Compound; Space group; Method; Remark; Result
TiF4; I4/mmm, #139; r²SCAN+U; -; "unit cell volume 122.3 Å³; number of atoms in the cell 10"
Mg2Ag8Au; C2/m; r2SCAN; -; "cell volume V 384.6 Å³; number of formula units Z 2"
Re2P; Pnma, #62; PBE; -; "unit cell volume 166.3 Å³; number of atoms in the cell 12"
Ge4SnSeTe4; P4mm, #99; rev-vdW-DF2; -; "conventional cell volume 285.7 Å³; number of atoms in the cell 10"
ZnSeCl; P21/m; PBE+D3(BJ); -; "conventional cell volume (Z = 2) 130.6 Å³; volume per atom 21.77 Å³"
CrTiCN; R3m, #160; AM05; doubtful; "cell volume (hexagonal axes) 106.5 Å³; number of atoms in the cell 12"
ZrMoSi6; P4/mmm, #123; HSE06; -; "cell volume 117.1 Å³; number of atoms in the cell 8"
PbSnSe2; R-3m, #166; r²SCAN+rVV10; -; "unit cell volume (hexagonal axes) 334.7 Å³; number of formula units Z 3"
Li3Y13O10N6; R3m; r2SCAN; -; "unit-cell volume (hexagonal axes) 1333 Å³; number of atoms in the cell 96"
SrHgSn; P63mc; LDA; -; "conventional cell volume 162.0 Å³; number of atoms in the cell 6"
BaSb2O4; C2/c, #15; r2SCAN; -; "cell volume V (28 atoms) 521.6 Å³; volume per atom 18.63 Å³"
NiCoGe2Si2; R3m, #160; AM05; -; "cell volume V (hexagonal axes) 246.5 Å³; number of atoms in the cell 18"